Compound, Space group, Functional, Result
monoclinic KCmGeS4, P21, r2SCAN+rVV10 shifted to the HSE06 gap, long-wavelength refractive index 2.24; clamped-ion dielectric permittivity ε(∞) 5.02; refractive index at a wavelength of 589 nm 2.34; long-wavelength birefringence 0.106; Δn(589 nm) 0.131; Abbe value 17
orthorhombic Ba2MnN3, Cmce, r2SCAN shifted to the HSE06 gap, long-wavelength refractive index 2.79; clamped-ion dielectric permittivity ε(∞) 7.77; refractive index at a wavelength of 589 nm 3.02; long-wavelength birefringence 0.173; Δn(589 nm) 0.288; direct-transition absorption onset at α = 1 × 10⁴ cm⁻¹ 1.58 eV